DFT results

Calculations on the copper nickel oxide CuNi<sub>2</sub>O<sub>3</sub> (space group Ama2, orthorhombic) with HSE06 hybrid DFT yield a conventional cell volume (Z = 4) of 225.1 Å³ and a volume per atom of 9.380 Å³.
Calculations on Aurivillius-phase Bi<sub>2</sub>W<sub>2</sub>O<sub>9</sub> (space group Pbcn, orthorhombic) with r2SCAN meta-GGA yield a unit cell volume of 707.2 Å³ and a number of atoms in the cell of 52.